{"formula": "Hf₃B₄", "sg": "Immm", "xc": "r2SCAN meta-GGA", "volume of the conventional unit cell (14 atoms) [Å³]": 162.4, "volume per atom [Å³]": 11.60}
{"formula": "TlGaTe₂", "sg": "Ama2", "xc": "r2SCAN meta-GGA", "volume of the conventional unit cell (Z = 4) [Å³]": 653.8}